DFT results

r²SCAN+rVV10 run on Eu2NaTe3 (space group C2/c, No. 15) finished: field gradient Vzz (Na) = 0.16 ×10²¹ V/m², field gradient's asymmetry (Na) = 0.02, quadrupole coupling size (Na) = 0.408 MHz, highest NQR line (Na) = 0.204 MHz
DFT-r2SCAN run on Ba2In3Sr (space group Cmmm, No. 65) finished: states at the Fermi level per eV per atom of its element (Ba 5d) = 0.46, states at the Fermi level per eV per atom of its element (Sr 4d) = 0.35, states at the Fermi level per eV per atom of its element (In 5s) = 0.048, states at the Fermi level per eV per atom of its element (In 5p) = 0.61
r²SCAN+rVV10 run on Br6HgKLa (space group P-31c, No. 163) finished: mean Bader charge (K) = 0.86 e, mean Bader charge (La) = 2.03 e, mean Bader charge (Hg) = 0.80 e, mean Bader charge (Br) = -0.61 e
r²SCAN shifted to the HSE06 gap run on Li3BaFeN3 (space group R-3) finished: refractive index at 589 nm (across c) = 2.77, refractive index at 589 nm (along c) = 2.36
r²SCAN+rVV10 run on Br3INa (space group P-1, No. 2) finished: calculated band gap = 1.90 eV
r²SCAN+rVV10 run on BiIr2O7 (space group Imma, No. 74) finished: net magnetic moment = 0.07 μB/atom
r²SCAN+rVV10 run on BrMo3S3 (space group R-3, No. 148), (2-1-13) facet finished: work function = 5.05 eV
PET-OMat-S (machine-learned potential) run on ordered Ba0.25Ca0.25Sr0.5Au2 (space group C2/m, No. 12) finished: volume = 26.4 Å³/atom
DFT-r2SCAN run on Sc2Zr5O13 (space group R3) finished: electron mass (in the ab plane) = 4.6 m_e, electron mass (along c) = 4.8 m_e
DFT-r2SCAN run on Ga2O6Sr3 (space group R3c, No. 161), (12-32) facet finished: surface energy = 1.13 J/m2
r²SCAN+SOC run on Ba5Ca (space group Amm2, No. 38) finished: density of states within about 0.4 eV of the Fermi level = 1.631 states/eV per atom
DFT-r2SCAN run on Hf2Ta2CN3 (space group R-3m) finished: volume = 11.3 Å³/atom
r²SCAN+rVV10 run on Cs2Pt3HfTe6 (space group R-3m) finished: bulk modulus = 23 GPa
r²SCAN+rVV10 with HSE06 band edges run on Fm-3m Ca(111) on I41/amd HfSiO4(101), fit 3 (remark: this method failed a lab check: a barrier's change between two metals on one substrate) finished: electron barrier = 2.11 eV, hole barrier = 5.18 eV
DFT-r2SCAN run on AlCoFe3 (space group R-3m, No. 166) finished: bulk modulus = 159 GPa
r²SCAN with HSE06 band edges run on γ-B3BiO6, C_{O}, 4e (0.23, 0.58, 0.94), under optimal growth conditions for forming this defect finished: formation energy with Fermi level at valence band top (charge +4) = -4.26 eV, formation energy with Fermi level at valence band top (charge +3) = -2.02 eV, formation energy with Fermi level at valence band top (charge 0) = 5.13 eV, formation energy with Fermi level at valence band top (charge -1) = 7.34 eV, formation energy with Fermi level at valence band top (charge -2) = 10.21 eV
r²SCAN + spin-orbit coupling run on BaP3 (space group C2/m, No. 12), negative charge carriers (e⁻) (remark: The undoped crystal's own electrons and holes change the coefficient by 10 μV/K or more up to 10¹⁹ per cm³ at 900 K, and the second set's often at heavier doping and lower temperature too. Those values hang on the gap, and on giving electrons and holes the same relaxation time. r2SCAN usually makes a gap too narrow. HSE06 gives these bands a gap of 1.16 eV) finished: highest power factor over relaxation time (300 K) = 5.1 ×10¹⁰ W/(m K² s), highest power factor over relaxation time (600 K) = 12 ×10¹⁰ W/(m K² s), highest power factor over relaxation time (900 K) = 21 ×10¹⁰ W/(m K² s)
DFT-r2SCAN run on O4PbTl2 (space group Fd-3m, No. 227) finished: highest NQR line (O) = 0.162 MHz
DFT-r2SCAN run on N6ScW2Y (space group C2/c, No. 15) finished: vibrational free energy (50 K) = 74 meV/atom, vibrational free energy (100 K) = 73 meV/atom, vibrational free energy (200 K) = 63 meV/atom, vibrational free energy (298 K) = 47 meV/atom, vibrational free energy (600 K) = -38 meV/atom, vibrational free energy (1000 K) = -205 meV/atom
DFT-r2SCAN run on OSb2Sr4 (space group I4mm, No. 107), +2% uniaxial strain parallel to [001] finished: lowest optical phonon at the zone centre (negative if imaginary) = 68.07 cm⁻¹, mean electronic relative permittivity = 7.140, long-wavelength refractive index (mean over directions) = 2.672
r²SCAN+rVV10 shifted to the HSE06 gap run on AuCl3Rb4 (space group Cmmm, No. 65) finished: onset of direct absorption at 1 per μm = 3.98 eV, calculated onset above band gap = 0.00 eV, onset of direct absorption at 10 per μm = 4.04 eV, direct absorption at 589 nm = 0.00 per μm, efficiency of an ideal solar cell 0.5 μm thick by direct absorption = 0.0 %
DFT-r2SCAN run on B2BaO6Y (space group R-3, No. 148) finished: quadrupole coupling size (O) = 1.57 MHz, highest NQR line (O) = 0.418 MHz
r²SCAN+rVV10 run on MAX-phase Ti2AlN (10-10) deposited on monoclinic ZrSe3 (001) finished: shortest distance across = 2.43 Å, interface dipole = -0.85 eV
DFT-r2SCAN run on Mg2Pt3Zr (space group P4/mmm, No. 123) finished: lattice constant a = 3.027 Å, lattice constant c = 10.71 Å